With r²SCAN+U, we obtain for monoclinic Mn2VO4 (space group Cm) a ρ_calc of 4.76 g/cm3.
Calculations on 2H-YCuO2 (space group P63/mmc) with r²SCAN yield an ε_∞ (r2SCAN) of 4.64.
Calculations on hexagonal lead telluride (PbTe) (space group P63/mmc) with r²SCAN+rVV10 yield a ΔH_f of -0.4 eV atom⁻¹. Measurements on PbTe (Fm-3m) find a formation enthalpy of -70.3 kJ/mol.
With r²SCAN+rVV10, we obtain for Pt2SbTe (space group R3m) a largest plasma energy ħω_p along any direction of 7.21 eV and a plasma frequency averaged over directions in the layer plane of 7.21 eV.